First-principles data

trigonal BaSr2MgSi2O8 [P-3m1, No. 164], magnesium vacancy defect, defect formation energy minimized over growth conditions by r2SCAN with HSE06 band edges → formation energy with the Fermi level at midgap -0.33 eV
SrCuInS3 [P21/m], La on Sr's site, in the growth that favours it most by r2SCAN with HSE06 band edges (remark: further charges may be stable) → formation energy with the Fermi level at midgap 0.44 eV
tetragonal In2MoO6 [P42/mnm, No. 136], interstitial molybdenum, defect formation energy minimized over growth conditions by r2SCAN with HSE06 band edges (remark: further charges may be stable) → formation energy with the Fermi level at midgap -5.24 eV
orthorhombic Ca3In2As4 [Pnnm, No. 58], indium on the arsenic site, at (0.23, 0.83, 0), Wyckoff 4g, synthesis conditions most conducive to this defect by r2SCAN+rVV10 with HSE06 band edges → formation energy with the Fermi level at midgap 1.56 eV